compound  symmetry  system  functional  result
Mg₃B₇O₁₃F boracite  -  absolute temperature 600 K  r2SCAN meta-GGA  phonon thermal conductivity 7.3 W/m·K; κL (isotopically pure) 7.4 W/m·K; lattice thermal conductivity at a grain size of 100 nm 5.3 W/m·K; thermal diffusivity due to phonons 2.0 mm²/s; constant-volume volumetric heat capacity ρc_v 3.66 MJ/(m³ K); heat-capacity-weighted anharmonic linewidth-to-frequency ratio in percent 1.8
ZnIn₂Te₃S  P1  absolute temperature 300 K  r2SCAN+rVV10  a-axis lattice thermal conductivity 4.0 W/m·K; lattice contribution to the b-axis thermal conductivity 4.3 W/m·K; LTC along the c-axis 4.3 W/m·K